With HSE06, we obtain for Ag$_{2}$Zn$_{2}$AlGaSe$_{6}$ (#1) a unit cell volume of 292.7 Å³ and a number of atoms in the cell of 12.
Calculations on La2ZnPtO6 (P21/c) with r2SCAN yield a unit cell volume (20 atoms) of 252.6 Å³ and a volume per atom of 12.63 Å³.